DFT results

At the HISS level, Au$_{2}$Mo$_{3}$Ta (space group Amm2, no. 38) shows a unit cell volume (12 atoms) of 194.5 Å³. At the r2SCAN level, VTlO$_{2}$F$_{2}$ (space group Pmc2$_{1}$, no. 26) shows a conventional cell volume of 179.4 Å³ and a number of atoms in the cell of 12. At the r2SCAN+rVV10 level, Bi$_{2}$PtSr$_{2}$ (space group C2/m, no. 12) shows a unit cell volume (20 atoms) of 600.6 Å³. According to LAK, CoRuMo (space group P6$_{3}$/mmc, no. 194) has a cell volume of 81.24 Å³ and a number of formula units Z of 2. According to r2SCAN+rVV10, Hg2PoTe (space group Pbam) has a conventional cell volume of 551.7 Å³ and a number of formula units Z of 4. According to r2SCAN+rVV10, CrHfC2 (space group I41/amd) (remark: doubtful) has a unit cell volume (16 atoms) of 172.4 Å³. At the PBEsol level, Hg2Ge2SeS (space group Fmm2) shows a volume of the conventional unit cell of 2286 Å³ and a number of atoms in the cell of 96. According to MACE-MPA-0 (machine-learned potential), quaternary Heusler CoFeRuSi has a cell volume V (16 atoms) of 194.7 Å³. At the PBEsol level, TiTaC2 (space group R-3m) shows a unit-cell volume (hexagonal axes) of 125.6 Å³ and a number of formula units Z of 3. At the r2SCAN level, Ta2CoIr3 (space group I41md) shows a unit-cell volume (Z = 4) of 351.6 Å³. At the PBEsol level, Fe$_{8}$Ti$_{3}$Mg (space group R3m, no. 160) (remark: doubtful) shows a volume of the unit cell (hexagonal axes, 36 atoms) of 443.3 Å³. At the PBEsol level, Pb$_{2}$BiNaO$_{6}$ (space group C2/m, no. 12) shows a unit cell volume (Z = 2) of 333.8 Å³.